r2SCAN+U and HSE06 run on orthorhombic CrS4TiZn (Imma) finished: band center of the strongest IR absorption = 293 cm^-1, intensity of the strongest infrared line = 557 km/mol, total integrated IR intensity = 2619 km/mol, frequency of the highest polar LO mode = 409 cm^-1
HSE06 + SOC run on triclinic SrC2O4·H2O (P-1), electron transport finished: Seebeck coefficient S at T = 900 K and doping concentration 1e+18 cm⁻³ = -769 μV/K, Seebeck coefficient S at T = 900 K and doping concentration 1e+19 cm⁻³ = -570 μV/K, Seebeck coefficient S at T = 900 K and doping concentration 1e+20 cm⁻³ = -372 μV/K, Seebeck coefficient S at T = 900 K and doping concentration 1e+21 cm⁻³ = -170 μV/K
r2SCAN with HSE06 band edges run on 4H-SiC (P63mc), Ba on C's site, site 2b at 1/3 2/3 0.44, in the growth that favours it most (remark: further charges may be stable) finished: energy of defect formation with the Fermi level at the gap centre = 13.03 eV
r2SCAN run on tetragonal Ba2GePtRh (P4/nmm) finished: density of states at the Fermi level = 0.36 per eV per atom
r2SCAN run on tetragonal InLa2Ni (P4/mmm) finished: worst-axis ρ0λ = 17.8 ×10⁻¹⁶ Ω m²
r2SCAN run on trigonal GaO6SnTa (P-31c) finished: ⟨V_Bader⟩(Ga) = 6.8 Å³, ⟨V_Bader⟩(Sn) = 10.0 Å³, ⟨V_Bader⟩(Ta) = 8.8 Å³, ⟨V_Bader⟩(O) = 12.3 Å³
HSE06 + SOC run on tetragonal Hf2La2O5S2 (I4/mmm), electron transport finished: Seebeck coefficient S at T = 300 K and doping concentration 1e+18 cm⁻³ = -474 μV/K, Seebeck coefficient S at T = 300 K and doping concentration 1e+19 cm⁻³ = -276 μV/K, Seebeck coefficient S at T = 300 K and doping concentration 1e+20 cm⁻³ = -89 μV/K
r2SCAN run on Pd2Ga/InGaP2(110) metal-semiconductor junction finished: energy per unit interface area = 0.66 J/m2
r2SCAN run on Rh2WO6 (P42/mnm) finished: ⟨V_Bader⟩(Rh) = 11.5 Å³, ⟨V_Bader⟩(W) = 8.8 Å³, ⟨V_Bader⟩(O) = 10.9 Å³
HSE06 run on triclinic F3In2 (P-1) finished: calculated direct band gap = 1.46 eV, calculated energy gap including spin-orbit interaction = 0.77 eV
PET-OMat-S (machine-learned potential) run on CoPtNi5 (R3m) finished: volume per atom = 11.7 Å³ per atom
r2SCAN run on rhombohedral CuN3Ti2 (R-3m) finished: total magnetic moment per atom = 0.00 μ_B/atom
r2SCAN+rVV10 run on monoclinic K5Pb2S5 (C2/m) finished: 400–700 nm absorption cross section per volume of a sphere in water in the small-particle limit = 6.9 μm²/μm³, 700–1350 nm absorption cross section per volume of a sphere in water in the small-particle limit = 5.1 μm²/μm³
r2SCAN with HSE06 band edges run on interface between IrSc and hafnium oxide (remark: a learned potential made the glass; doubtful) finished: p-type SBH = 4.222 eV
PBEsol run on tetragonal Co2PdSi2 (P4/mbm) finished: volume per atom = 11.5 Å³ per atom
HSE06 run on Hg3CdS4 (Pmn21) finished: calculated band-gap energy = 0.89 eV